Within r²SCAN, V2ReIr in Fm-3m is found to have a total spin moment of 1.6 μB per formula unit. Within GGA-PBEsol, CoNi7Si8 in P-1 is found to have a net magnetic moment per f.u. of 0.00 Bohr magnetons. Within r²SCAN, Na2Ni2Co3AlO12 in P31m (remark: the magnetic order is undecided) is found to have a net magnetic moment of 2.0 μB per formula unit. B31 MnP was studied in GGA-PBE (remark: other calculations of this phase find no net moment), where its magnetic moment equals 1.40 μB per formula unit. SbAsSe2S in P21/c was studied in r2SCAN+rVV10, where its total moment μ_tot equals 0.00 μB per formula unit. inverse spinel MgIn2S4 in Imma was studied in r²SCAN, where its magnetic moment per formula unit equals 0.00 μB. AgCd3InTeSe4 in Cm was studied in r2SCAN+rVV10, where its total magnetic moment equals 0.00 μB/formula unit. Within r²SCAN, RuSi64 in P-43m is found to have a total magnetic moment per formula unit of 0.00 μB. Within GGA-PBE, lacunar spinel GaV4S8 in F-43m is found to have a magnetic moment per formula unit of 1.00 μB. Ta6VAl in Pm-3 was studied in r²SCAN, where its magnetic moment per formula unit equals 1.30 μB. Within r²SCAN, CsSrF3 in Pnma is found to have a total spin moment of 0.00 μB/formula unit. Fe(OH)Cl in Cmc21 was studied in r2SCAN+U+rVV10, where its magnetic moment per formula unit equals 0.00 μB.